First-principles data

Task: estimate the DFT-HSE06 result for ZnHfF6 (space group R-3).
Answer: calculated band gap 8.68 eV

Q: What does DFT-r2SCAN give for Sc2Pt4GaGe (space group Amm2)?
A: The product of resistivity and electron mean free path along the least favourable axis is 41.6 ×10⁻¹⁶ Ω m².

Task: estimate the r²SCAN with HSE06 band edges result for cadmium-site indium in CdGa4P4S (space group R3m) (at the allowed chemical potentials that minimize its formation energy) (remark: further charges may be stable).
Answer: E_f(q = +1, EF = E_VBM) -0.92 eV and E_f(q = -1, EF = E_VBM) 3.03 eV

Task: estimate the r²SCAN+SOC result for hole-type charge carriers in Na2Te2O7 (space group Imma) (remark: The holes are so heavy that they may hop rather than move in bands, which the calculation assumes).
Answer: peak thermoelectric power factor per relaxation time at room temperature 12 ×10¹⁰ W/(m K² s), peak thermoelectric power factor per relaxation time at 600 K 13 ×10¹⁰ W/(m K² s) and peak thermoelectric power factor per relaxation time at 900 K 13 ×10¹⁰ W/(m K² s)

Task: estimate the DFT-r2SCAN result for Ca2LaSc (space group P4mm).
Answer: imaginary part of the interband dielectric function at 3 eV 4.9 and imaginary part of the interband dielectric function at 5 eV 2.6

Task: estimate the r²SCAN+rVV10 result for C19H17N (space group P21).
Answer: ⟨V_Bader⟩(C) 10.8 Å^3, ⟨V_Bader⟩(H) 6.6 Å^3 and ⟨V_Bader⟩(N) 16.1 Å^3

Q: What does DFT-r2SCAN give for MnSbO2I (space group P2_1/m) (remark: not the ground state)?
A: The magnetic moment is 1.00 μB/atom.

Task: estimate the DFT-r2SCAN result for TaRu7 (space group P-6m2).
Answer: phonon free energy Fph(50 K) 32 meV per atom, phonon free energy Fph(100 K) 30 meV per atom, phonon free energy Fph(200 K) 14 meV per atom, phonon free energy Fph(298 K) -13 meV per atom, phonon free energy Fph(600 K) -139 meV per atom and phonon free energy Fph(1000 K) -364 meV per atom

Task: estimate the r²SCAN+rVV10 result for AlN (10-10) covered by ScAlN2 (100) [wurtzite (11-20)].
Answer: ideal work of separation 2.05 J/m², shortest interatomic distance across the interface 1.87 Å and dipole potential step across the interface -0.713 eV

Task: estimate the DFT-r2SCAN result for Ag6SiO4(SO4) (space group I4_1/amd) (at T = 300 K).
Answer: κL along a in a single 100 nm grain 1.1 W/(m·K), intragrain lattice thermal conductivity along b for a grain size of 100 nm 1.1 W/(m·K) and lattice thermal conductivity along the c axis within a single 100 nm grain 1.3 W/(m·K)

Task: estimate the DFT-r2SCAN result for Zr2CoAu (space group P4/mmm).
Answer: E_f -0.40 eV atom⁻¹

Task: estimate the r²SCAN+rVV10 shifted to the HSE06 gap result for C2H8BiGeNS4 (space group P2_1).
Answer: n(0) 2.32, optical dielectric constant 5.40, real refractive index (589 nm) 2.48, zero-frequency electronic birefringence Δn(0) 0.087, 589 nm birefringence 0.138 and Abbe coefficient 10

Task: estimate the r²SCAN+rVV10 result for SnF4 (001) covered by TiRu (100).
Answer: shortest interatomic distance across the interface 2.12 Å and dipole potential step across the interface -3.04 eV

Task: estimate the DFT-HSE06 result for Tl3CrSe4 (space group I-43m).
Answer: calculated band gap in one spin channel 2.40 eV

Q: What does DFT-HSE06 give for the Sr 3d5/2 core level of Sr2MgGe2O7 (space group P-421m)?
A: The binding energy below the valence band edge is 129.29 eV.

Task: estimate the DFT-r2SCAN result for V9Os3Ir2B22 (space group P-6m2).
Answer: volume per atom 8.7 Å³ per atom

Task: estimate the DFT-r2SCAN result for wulfenite (PbMoO4) (space group I41/a).
Answer: dE_g/dP -73.5 meV/GPa, calculated volumetric deformation potential of the energy gap 5.52 eV, calculated slope of the minimum direct gap vs. ln(V/V0) 4.85 eV and bulk modulus (K) 75.0 GPa
Experiment gives PbMoO4 (I41/a) a bulk modulus of 72 GPa.

Q: What does DFT-HSE06 give for MgLa2SiO6 (space group I4/m)?
A: The calculated smallest valence-to-conduction band gap at the same k-point is 5.112 eV.

Q: What does DFT-r2SCAN give for BaHf2F11 (space group Ibam)?
A: The total DOS at the Fermi energy calculated with SOC is 0.84 per eV per atom.

Q: What does GFN1-xTB (tight binding) give for Nb3MoS8 (space group R3m) (remark: doubtful: it relaxed to a cell whose proportions differ from the given one's by over 8%)?
A: The volume per atom is 16.2 Å³ per atom.

Task: estimate the DFT-r2SCAN result for Na3HfV2S6 (space group C2/m).
Answer: E above hull 0.0 meV per atom, atomization energy per atom 4.59 eV atom⁻¹, density ρ 3.98 g/cc and formation energy per atom including spin-orbit coupling -1.535 eV atom⁻¹

Task: estimate the DFT-r2SCAN result for KBH4 (space group P42/nmc).
Answer: asymmetry parameter η of the H EFG tensor 0.00, H NQCC (absolute value) 0.124 MHz and maximum hydrogen nuclear quadrupole resonance (NQR) frequency 0.093 MHz

Q: What does DFT-r2SCAN give for CaZnGa2Al (space group I-4m2)?
A: The volume per atom is 19.1 Å³ per atom.

Task: estimate the r²SCAN+rVV10 result for SmMgTl (space group P-62m).
Answer: compression modulus 60 GPa